First-principles data

r2SCAN+U run on MgO₈Ti₄ [F4̄3m, No. 216] finished: Ti 3d electron count per atom (filled states) = 2.0, centre of gravity of the occupied Ti 3d states with respect to the top of the valence band = -4.81 eV, O 2p electron count per atom (filled states) = 5.0, centre of gravity of the occupied O 2p states with respect to the top of the valence band = -5.15 eV
r²SCAN run on Au₂CuLa₈ [C2/m, No. 12] finished: Au 5d electron count per atom (filled states) = 9.4, occupied Au 5d band center relative to the Fermi level = -4.98 eV
r2SCAN+U run on RbPu2Cl7 [Cmmm] finished: Rb 4p electron count per atom (filled states) = 6.0, centre of gravity of the occupied Rb 4p states with respect to the top of the valence band = -10.30 eV, Pu 6d electron count per atom (filled states) = 1.8, Pu 5f electron count per atom (filled states) = 5.2, centre of gravity of the occupied Pu 5f states with respect to the top of the valence band = -0.57 eV, Cl 3p electron count per atom (filled states) = 5.4
r2SCAN+rVV10 run on V(CN2)F [Cmcm] finished: F 2p electron count per atom (filled states) = 5.6, centre of gravity of the occupied F 2p states with respect to the top of the valence band = -5.70 eV
r2SCAN+rVV10 run on PbC₂O₄·2H₂O [Pnma, No. 62] finished: Pb 6s electron count per atom (filled states) = 1.9, centre of gravity of the occupied Pb 6s states with respect to the top of the valence band = -5.24 eV, Pb 6p electron count per atom (filled states) = 0.9, centre of gravity of the occupied Pb 6p states with respect to the top of the valence band = -4.22 eV, H 1s electron count per atom (filled states) = 0.4, centre of gravity of the occupied H 1s states with respect to the top of the valence band = -7.44 eV
r2SCAN+U run on Cu2UO2(PO4)2 [C2/m] finished: Cu 3d electron count per atom (filled states) = 9.2, centre of gravity of the occupied Cu 3d states with respect to the top of the valence band = -3.26 eV, U 6d electron count per atom (filled states) = 1.7, centre of gravity of the occupied U 6d states with respect to the top of the valence band = -3.44 eV, U 5f electron count per atom (filled states) = 2.6, centre of gravity of the occupied U 5f states with respect to the top of the valence band = -1.66 eV
r2SCAN+U run on Ba₆Mn₂Na₂O₁₇Ta₂ [P3̄m1, No. 164] finished: Ba 5p electron count per atom (filled states) = 5.9, centre of gravity of the occupied Ba 5p states with respect to the top of the valence band = -10.97 eV, Mn 3d electron count per atom (filled states) = 4.8, centre of gravity of the occupied Mn 3d states with respect to the top of the valence band = -4.35 eV, Ta 5d electron count per atom (filled states) = 2.4, centre of gravity of the occupied Ta 5d states with respect to the top of the valence band = -3.15 eV
r²SCAN run on Ga₂NiRu [Fm3̄m, No. 225] finished: Ni 3d electron count per atom (filled states) = 8.9, occupied Ni 3d band center relative to the Fermi level = -2.42 eV, Ru 4d electron count per atom (filled states) = 7.6, occupied Ru 4d band center relative to the Fermi level = -2.74 eV, Ga 4s electron count per atom (filled states) = 1.0, occupied Ga 4s band center relative to the Fermi level = -8.17 eV
r²SCAN run on CuGaMgRh [F4̄3m, No. 216] finished: Rh 4d electron count per atom (filled states) = 8.7, occupied Rh 4d band center relative to the Fermi level = -2.59 eV, Cu 3d electron count per atom (filled states) = 9.8, occupied Cu 3d band center relative to the Fermi level = -3.51 eV, Ga 4s electron count per atom (filled states) = 1.3, occupied Ga 4s band center relative to the Fermi level = -7.48 eV
r2SCAN+rVV10 run on Ca₆In₂NS [Fm3̄m, No. 225] finished: In 5s electron count per atom (filled states) = 1.7, centre of gravity of the occupied In 5s states with respect to the top of the valence band = -4.84 eV, In 5p electron count per atom (filled states) = 3.3, centre of gravity of the occupied In 5p states with respect to the top of the valence band = -0.70 eV, N 2p electron count per atom (filled states) = 4.9, centre of gravity of the occupied N 2p states with respect to the top of the valence band = -2.33 eV
r²SCAN run on Co₈Mg₃Nb [P3m1, No. 156] finished: Nb 4d electron count per atom (filled states) = 4.6, occupied Nb 4d band center relative to the Fermi level = -2.60 eV, Co 3d electron count per atom (filled states) = 7.8, occupied Co 3d band center relative to the Fermi level = -2.77 eV
r²SCAN run on TlLuP2S6 [P21] finished: P 3p electron count per atom (filled states) = 2.9, S 3p electron count per atom (filled states) = 4.5, centre of gravity of the occupied S 3p states with respect to the top of the valence band = -2.54 eV
r2SCAN+rVV10 run on Br₃Ru [Pmmn, No. 59] finished: Ru 4d electron count per atom (filled states) = 6.8, centre of gravity of the occupied Ru 4d states with respect to the top of the valence band = -2.50 eV, Br 4p electron count per atom (filled states) = 5.2, centre of gravity of the occupied Br 4p states with respect to the top of the valence band = -3.28 eV
r²SCAN run on O₄TaY [P2₁/c, No. 14] finished: Y 4d electron count per atom (filled states) = 1.1, centre of gravity of the occupied Y 4d states with respect to the top of the valence band = -2.70 eV, Ta 5d electron count per atom (filled states) = 2.3, centre of gravity of the occupied Ta 5d states with respect to the top of the valence band = -3.61 eV, O 2p electron count per atom (filled states) = 4.9, centre of gravity of the occupied O 2p states with respect to the top of the valence band = -2.15 eV
r2SCAN+rVV10 run on C3H5N7O5 [P21] finished: C 2p electron count per atom (filled states) = 2.2, centre of gravity of the occupied C 2p states with respect to the top of the valence band = -5.51 eV, H 1s electron count per atom (filled states) = 0.6, centre of gravity of the occupied H 1s states with respect to the top of the valence band = -7.46 eV, O 2p electron count per atom (filled states) = 4.5, centre of gravity of the occupied O 2p states with respect to the top of the valence band = -2.72 eV
r2SCAN+U+rVV10 run on BrHMnO [P6₃mc, No. 186] finished: Mn 3d electron count per atom (filled states) = 5.2, centre of gravity of the occupied Mn 3d states with respect to the top of the valence band = -3.03 eV, O 2p electron count per atom (filled states) = 5.2, centre of gravity of the occupied O 2p states with respect to the top of the valence band = -4.52 eV, H 1s electron count per atom (filled states) = 0.3, centre of gravity of the occupied H 1s states with respect to the top of the valence band = -6.88 eV